DFT results

Compound & Space group & Case & Theory & Remark & E$_{surf}$ [J m⁻²] \\
\hline
Ca$_{6}$Mg$_{2}$O & Fm$\bar{3}$m, #225 & (111) slab, 17.5 Å thick film & r2SCAN & - & 0.66 \\
Ti8TaW11N20 & Pm & (20-1) surface & r2SCAN & - & 2.76 \\
B$_{2}$AsP & I$\bar{4}$2d, #122 & (101) slab, top layer half a plane of B, then As & r2SCAN & - & 2.16 \\
Mn$_{2}$Fe$_{21}$B$_{6}$ & Fm$\bar{3}$m, #225 & (100) slab, top layer half a plane of Mn, then B & r2SCAN & - & 2.61 \\
Pt$_{2}$Cu & Pnma, #62 & (102) slab & r2SCAN & - & 1.59 \\
Li$_{4}$YAs$_{2}$ & R$\bar{3}$m, #166 & (0001) slab & PBEsol & - & 0.59 \\
MgHg2Zn2Te5 & R3m & (11-20) surface, 6.7 Å film & AM05 & doubtful: it includes the strain energy of another functional's geometry & 0.25 \\
SrCoGa$_{4}$ & Pmma, #51 & (012) slab, ISPIN = 1 & r2SCAN & - & 0.99 \\
Ti2GeN & P63/mmc & (10-10) surface & r2SCAN & - & 1.47 \\
thallium gallium diselenide & I4/mcm, #140 & (110) slab & r2SCAN+rVV10 & - & 0.29 \\
ordered Mg$_{0.5}$Hg$_{0.5}$Te & I$\bar{4}$2d, #122 & (110) slab, 6.8 Å thick film & HSE06 & - & 0.25 \\
MgIr$_{4}$ & I4/m, #87 & (110) slab, 4.3 Å thick film & PET-MAD-S 1.6 (machine-learned potential) & - & 2.81 \\